DFT results

BC8 germanium by DFT-PBE => conventional cell volume 357.2 Å³, number of atoms in the cell 16, volume per atom 22.32 Å³
Pd$_{3}$TeSe$_{5}$ [R3, rhombohedral] by SevenNet-0 (machine-learned potential) => conventional cell volume (hexagonal axes) 580.0 Å³, number of formula units Z 3, volume per atom 21.48 Å³
RuTi$_{2}$O$_{6}$ [P-31m, trigonal] by DFT (r2SCAN) => conventional cell volume 92.25 Å³, number of formula units Z 1
K2NaNpO5 [Immm] by DFT (r2SCAN) => conventional cell volume (Z = 2) 316.1 Å³
LiGeB$_{3}$ [Pa-3, cubic] by DFT (r2SCAN) => conventional cell volume (40 atoms) 459.6 Å³
NiCoI$_{4}$ [C2/m, monoclinic] by rev-vdW-DF2 => conventional cell volume 332.2 Å³, number of atoms in the cell 12
NbTi$_{3}$Si$_{4}$ [Pmmm, orthorhombic] by DFT-PBEsol => conventional cell volume (Z = 1) 115.9 Å³
GdScCu4 [Pnnm] by DFT-PBEsol => conventional cell volume 388.9 Å³, number of formula units Z 4
Sn$_{4}$STe$_{3}$ [C2/m, monoclinic] by DFT (r2SCAN) => conventional cell volume 483.0 Å³, number of formula units Z 2
scandium aluminate (ScAlO$_{3}$) [R-3c, rhombohedral] by revPBE+D3(BJ) => conventional cell volume (hexagonal axes) 283.8 Å³, number of atoms in the cell 30, volume per atom 9.461 Å³
InIr$_{4}$La$_{2}$Si$_{3}$ [P-4m2, tetragonal] by DFT (r2SCAN) => conventional cell volume 185.3 Å³, number of atoms in the cell 10
CuSrLiCl$_{5}$F [P1, triclinic] by DFT (r2SCAN) => conventional cell volume 192.6 Å³, number of atoms in the cell 9, volume per atom 21.40 Å³